Calculated properties

| Formula | Space group | Method | Remark | Result |
|---|---|---|---|---|
| Pd2LaCaSi4 | #38 | N12 | - | unit-cell volume (16 atoms) 291.7 Å³ |
| CdMg3N2O | #123 | DFT-HSE06 | - | unit-cell volume (Z = 1) 82.77 Å³ |
| SnCuCa | #129 | DFT-PBEsol | - | unit-cell volume 135.4 Å³; number of formula units Z 2 |
| Mg5Sb2Br4 | #5 | r2SCAN+rVV10 | - | unit-cell volume 706.6 Å³; number of formula units Z 2; volume per atom 32.12 Å³ |
| Pd5Ag3 | Cmmm | r2SCAN+rVV10 | - | unit-cell volume (16 atoms) 247.6 Å³ |
| Sc2GeHfO7 | #8 | DFT-PBE | - | unit-cell volume 304.9 Å³; number of atoms in the cell 22; volume per atom 13.86 Å³ |
| GaV8C4 | #12 | DFT (LDA) | - | unit-cell volume (Z = 2) 277.7 Å³ |
| VBa2O3H | #71 | SevenNet-l3i5 (machine-learned potential) | - | unit-cell volume 223.6 Å³; number of formula units Z 2 |
| TlRbAu2O4 | Amm2 | DFT (LDA) | doubtful: it relaxed to a cell whose proportions differ from the given one's by over 8% | unit-cell volume (16 atoms) 290.1 Å³; volume per atom 18.13 Å³ |
| RuZn2Ge | P63/mmc | DFT-r2SCAN | - | unit-cell volume 122.8 Å³; number of formula units Z 2 |
| Ir4Mg2Sc2B | #139 | DFT-r2SCAN | - | unit-cell volume 272.9 Å³; number of formula units Z 2 |
| ordered MgTe0.25Se0.75 | #160 | PET-OMAD-S (machine-learned potential) | - | unit-cell volume (hexagonal axes) 667.9 Å³; number of atoms in the cell 24 |